Computed values

crystal  symmetry  theory  mean Bader basin volume (La) [Å³]  mean Bader basin volume (Ru) [Å³]  mean Bader basin volume (Ga) [Å³]
La3RuGa2  Pnma, orthorhombic  r2SCAN  26.2  25.2  28.9